Computed values

- Sr3Pd6Sb5 [Pmmn]: r2SCAN Drude plasma energy ħΩ_p 2.95 eV, Fermi velocity v_F (rms) 4.46 ×10⁵ m/s, ρ_0 × λ 26.9 ×10⁻¹⁶ Ω m², lowest Drude plasma frequency 1.67 eV, Drude plasma energy (maximum over directions) 4.33 eV, resistivity scaling figure of merit ρλ for the best axis 13.2 ×10⁻¹⁶ Ω m²
- orthorhombic TaV2WMo5 [Cmc21, no. 36]: r2SCAN Drude plasma energy ħΩ_p 6.06 eV, Fermi velocity v_F (rms) 6.72 ×10⁵ m/s, ρ_0 × λ 9.70 ×10⁻¹⁶ Ω m², lowest Drude plasma frequency 5.73 eV, Drude plasma energy (maximum over directions) 6.61 eV, resistivity scaling figure of merit ρλ for the best axis 8.26 ×10⁻¹⁶ Ω m²